First-principles data

r2SCAN meta-GGA gives Sn7Os3 (Im-3m) (remark: metallic, and in good metals electrons carry most of the heat) a K/μ of 3.57, a longitudinal wave velocity of 4.06 km s⁻¹, a sound velocity v_T (shear mode) of 1.83 km s⁻¹, a mean acoustic wave velocity of 2.07 km s⁻¹, a Debye temp. of 223 K and a minimum lattice contribution to the thermal conductivity of 0.57 W/(m·K).

HSE06 hybrid DFT gives ullmannite-type IrSbSe (P213) a theoretical electronic band gap of 1.91 eV.